| formula | symmetry | case | functional | remark | grain-interior phonon thermal conductivity parallel to a at 100 nm grain size [W/(m·K)] | b-axis κ_ph within one 100 nm crystallite [W/(m·K)] | lattice thermal conductivity along the c axis within a single 100 nm grain [W/(m·K)] |
|---|---|---|---|---|---|---|---|
| ordered Ge0.5Si0.5 | Pmma | temperature: 300 K | r²SCAN | - | 26 | 19 | 15 |
| Ag2 Mn1 Ni1 O4 | P2/m | temperature: 300 K | r2SCAN+U | - | 12 | 18 | 12 |
| Cu2CrSe4 | I-42m | at 600 K | r2SCAN+rVV10 | - | 2.2 | 2.2 | 0.45 |
| O12 Sc6 Te1 | R-3 | temperature: 600 K | r²SCAN | - | 3.1 | 3.1 | 3.7 |
| Ba2 In1 O5 Y1 | Cmc2_1 | temperature: 600 K | r²SCAN | - | 1.9 | 1.1 | 0.90 |
| double perovskite Sr2CaTeO6 | - | temperature: 600 K | r²SCAN | - | 1.3 | 1.2 | 1.4 |
| Sr2SiTe2S2 | P21/m | at 600 K | r2SCAN+rVV10 | - | 0.49 | 0.58 | 0.51 |
| Ag1 Ho1 Te2 | P-42_1m | temperature: 300 K | r2SCAN+rVV10 | - | 0.94 | 0.94 | 0.70 |
| Ba1 Cu1 O3 Sr1 | C2/m | temperature: 600 K | r²SCAN | - | 2.0 | 2.6 | 1.8 |
| Bi2 Mn1 S4 | C2/m | temperature: 300 K | r²SCAN | - | 0.95 | 1.9 | 0.56 |
| Br6 Na3 Sm1 | R-3 | temperature: 300 K | r2SCAN+rVV10 | - | 0.45 | 0.45 | 0.68 |
| Ca5Ga2N4 | Cmce | at 600 K | r²SCAN | metallic, and in good metals electrons carry most of the heat; the lattice part leaves out scattering by electrons, so may be too high | 2.0 | 2.0 | 1.7 |